DFT results

When Be$_{4}$TiZr in Immm (biaxially strained by -1% in the (001) plane) is calculated with PBEsol+DMFT, the electronic specific heat coefficient is 7.788 mJ/(mol K²).
We ran DFT-r2SCAN on Au$_{3}$Na$_{2}$Si$_{2}$ in C2/m and found that its ΔE$_{hull}$ is 2 meV/atom, its E$_{coh}$ is 3.40 eV atom⁻¹, its DOS at the Fermi level is 0.19 per eV per atom, its bare Sommerfeld coefficient is 3.08 mJ/(mol K²), its D$_{calc}$ is 8.49 g/cm^3 and its formation energy E$_{f}$ calculated with spin–orbit coupling (SOC) is -0.302 eV atom⁻¹.
We ran DFT-r2SCAN on La$_{2}$MgZr in P4/mmm and found that its ΔE$_{hull}$ is 130 meV/atom, its E$_{coh}$ is 3.75 eV atom⁻¹, its DOS at the Fermi level is 1.05 per eV per atom, its bare Sommerfeld coefficient is 9.92 mJ/(mol K²) and its D$_{calc}$ is 5.45 g/cm^3.
We ran DFT-r2SCAN on Ir$_{2}$Mg$_{3}$Sr$_{4}$ in C2/m and found that its ΔE$_{hull}$ is 58 meV/atom, its E$_{coh}$ is 3.17 eV atom⁻¹, its DOS at the Fermi level is 0.55 per eV per atom, its bare Sommerfeld coefficient is 11.61 mJ/(mol K²), its D$_{calc}$ is 4.95 g/cm^3 and its formation energy E$_{f}$ calculated with spin–orbit coupling (SOC) is -0.197 eV atom⁻¹.